| formula | symmetry | method | energy required to release solid Br [eV per Br atom] | first-step mass loss due to Br release [%] |
|---|---|---|---|---|
| K2PdBr4 | P4/mmm | r²SCAN+rVV10 | 0.66 | 31.7 |